{"formula": "HfSiO4", "sg": "I41/amd", "xc": "PBEsol, with faces that a learned potential relaxed and DFT didn't", "E_f (5 nm NP, from slabs relaxed by MLIP, not DFT) [eV/atom]": -3.100}